First-principles data

| crystal | space group | system | functional | remark | result |
|---|---|---|---|---|---|
| H2 K2 O5 Ru1 | #19 | - | HSE06 hybrid DFT | - | magnitude of the largest Ru magnetic moment within atomic spheres 0.82 μB; magnitude of the largest O magnetic moment within atomic spheres 0.20 μB |
| C4 Cs1 K1 N4 Ni1 | #15 | - | r2SCAN meta-GGA | - | incompressibility 16 GPa |
| Ag4 Rb2 S3 | #12 | S vacancy, 4i, frac. coords. 0.03 0 0.77, growth conditions minimizing the defect's E_form | r2SCAN with HSE06 band edges | further charges may be stable | energy of formation for net charge +2 with the electron chemical potential at the VBM 0.76 eV; energy of formation for net charge +1 with the electron chemical potential at the VBM 1.18 eV; energy of formation for net charge 0 with the electron chemical potential at the VBM 1.57 eV |
| tetragonal scheelite BiVO4 | I41/a | interstitial Bi | r2SCAN with HSE06 band edges | - | zero-phonon energy for hole capture at a centre of charge +2 2.54 eV; Franck–Condon relaxation energy on hole trapping by the +2 charge state 0.80 eV; average phonon energy for hole capture in charge state +2 75 meV; lower limit on the Huang–Rhys factor for hole capture by a center of charge +2 10.6; classical nonradiative hole-trapping barrier (defect charge +2 before capture) 0.95 eV; emission peak energy for radiative hole capture in charge state +2 1.74 eV |
| Si3 Sr5 | #140 | - | r2SCAN meta-GGA | - | 4d-projected local density of states at the Fermi level per eV per strontium atom 0.23; 3p-projected local density of states at the Fermi level per eV per silicon atom 0.29 |
| MgZnSn2As4 | I-4 | Li on Mg's site, in the growth that favours it most | r2SCAN+rVV10 with HSE06 band edges | - | energy of formation for net charge 0 with the electron chemical potential at the VBM 0.96 eV; energy of formation for net charge -1 with the electron chemical potential at the VBM 0.98 eV |
| ordered W₀.₅Mo₀.₅S₂ | #166 | - | r2SCAN+rVV10 | - | net magnetic moment μ 0.00 μB/atom |
| C1 In1 Nb1 Ta1 | #164 | - | mBEEF | - | density of states N(E) averaged over approximately EF ± 0.2 eV 0.400 states/eV per atom |
| Bi1 Ga2 Sr1 | #123 | - | vdW-DF3-opt1 | - | lowest zone-center optical phonon frequency (negative if imaginary) -49.26 cm^-1 |
| ordered La₂In₀.₅Ga₀.₅N | #187 | - | MACE-MPA-0 (machine-learned potential) | - | stiffness matrix element C44 23.99 GPa; Voigt-Reuss-Hill Poisson ratio ν_VRH 0.325; isotropic aggregate VP 3.464 km s⁻¹; transverse elastic wave velocity in the polycrystal 1.763 km s⁻¹; ΘD (elastic) 202.3 K |
| Cs3PbNp3S8 | R-3m | - | r2SCAN+rVV10 | - | V/N 31.5 Å³ per atom |
| Pt7Ni | Fm-3m | +2% biaxial strain in the (001) plane, other dimensions held | MEAM (force field) | - | lowest zone-center optical phonon frequency (negative if imaginary) 76.22 cm^-1 |
| Co3 Ti2 | #139 | - | r2SCAN meta-GGA | - | ε1 at 633 nm 13; imaginary part of the dielectric function at 633 nm 21 |
| Ba2 Ga1 In1 O5 | #74 | K-for-Ba substitution, in the growth limit that most favours this defect | r2SCAN with HSE06 band edges | further charges may be stable | energy of formation for net charge +1 with the electron chemical potential at the VBM 2.37 eV; energy of formation for net charge 0 with the electron chemical potential at the VBM 1.42 eV; energy of formation for net charge -1 with the electron chemical potential at the VBM 1.74 eV |
| Ag1 F6 Ga1 Mg1 | #163 | Pr-for-Ag substitution | HSE06 hybrid DFT | further charges may be stable; 4f levels left out | (2+/+) level relative to the valence band maximum 3.91 eV; (2+/+) level's depth below the conduction band minimum 0.65 eV |
| Al2 La1 Lu1 O6 | #156 | - | mTASK | - | computed direct band gap 5.032 eV |
| Gd1 In1 Mg1(101̄0) | #189 | - | r2SCAN meta-GGA | - | E_surf 1.17 J/m² |
| ilmenite-type zinc metastannate | #148 | - | r2SCAN meta-GGA | - | EFG tensor eigenvalue Vzz for O -6.15 ×10²¹ V/m²; asymmetry parameter of the electric field gradient at O 0.40; abs(CQ) for O 3.81 MHz; highest O NQR frequency 1.11 MHz |
| Cu1 Mg14 Mn1 O16 | #47 | - | r2SCAN+U | - | single-crystal elastic constant C11 289 GPa; single-crystal elastic constant C12 118 GPa; single-crystal elastic constant C13 106 GPa; single-crystal elastic constant C22 273 GPa; single-crystal elastic constant C23 121 GPa; single-crystal elastic constant C33 269 GPa |
| hafnon (hafnium orthosilicate) | - | oxygen–silicon divacancy | HSE06 hybrid DFT | the host may rearrange around v_O–v_Si(+1); v_O–v_Si can rearrange into a lower defect | total magnetic moment in charge state +1 1 μB |
| Ag2 As1 O6 V1 | #2 | Ni-for-vanadium substitution, in the growth limit that most favours this defect | r2SCAN with HSE06 band edges | - | energy of formation for net charge -1 with the electron chemical potential at the VBM 4.57 eV; energy of formation for net charge -2 with the electron chemical potential at the VBM 6.27 eV; energy of formation for net charge -3 with the electron chemical potential at the VBM 8.36 eV |
| NaSrP | P-62m | electrons | r2SCAN+SOC | - | peak thermoelectric power factor per relaxation time at room temperature 3.9 ×10¹⁰ W/(m K² s); peak thermoelectric power factor per relaxation time at 600 K 12 ×10¹⁰ W/(m K² s); peak thermoelectric power factor per relaxation time at 900 K 23 ×10¹⁰ W/(m K² s) |
| chalcopyrite BeSnP₂ | - | - | r2SCAN meta-GGA | - | E above hull 5 meV per atom; cohesive energy per atom 3.75 eV atom⁻¹; mass density 3.96 g/cm3; ΔEf with SOC -0.294 eV atom⁻¹ |
| H3 K1 Na2 | #164 | - | r2SCAN meta-GGA | - | VB1–VB2 splitting 0.13 eV |